First-principles data

SrIn2PbCl6 (space group R3) | HSE | cell volume V (hexagonal axes, 30 atoms): 1041 Å³
cubic Pd7Mn (space group Fm-3m) | GGA-PBEsol (remark: not the ground state) | volume of the conventional unit cell: 463.7 Å³ | number of formula units Z: 4
cubic CdS (space group F-43m) | r2SCAN, at 300 K with vibrations | volume of the unit cell: 204.2 Å³ | number of formula units Z: 4 | volume per atom: 25.52 Å³
monoclinic WOSe3 (space group P2/c) | r2SCAN+rVV10 | unit-cell volume (Z = 4): 451.0 Å³ | volume per atom: 22.55 Å³
orthorhombic Sn2MoTaS8 (space group Pmm2) | rev-vdW-DF2 (remark: doubtful: it relaxed to a cell whose proportions differ from the given one's by over 8%) | conventional cell volume: 260.8 Å³ | number of atoms in the cell: 12 | volume per atom: 21.74 Å³
V7Cu (space group Im-3m) | PET-OMAD-S (machine-learned potential) | cell volume: 203.5 Å³ | number of atoms in the cell: 16
orthorhombic U4As3N4 (space group Amm2) | r²SCAN | conventional cell volume (Z = 2): 385.0 Å³
Ga3PN2 (space group Cmc21) | PET-OMat-S (machine-learned potential) | unit-cell volume: 343.3 Å³ | number of atoms in the cell: 24
orthorhombic CuIrLa (space group Imma) | HISS+SOC | volume of the unit cell (12 atoms): 221.2 Å³
BiFeO3 (space group R-3c) | vdW-DF2 (remark: doubtful) | unit cell volume (hexagonal axes, Z = 6): 373.7 Å³
cubic Ga4GeS4 (space group Pa-3) | r²SCAN | unit-cell volume (Z = 8): 1530 Å³
monoclinic AlHgCuSe3 (space group Cm) | HSE | volume of the conventional unit cell (12 atoms): 290.6 Å³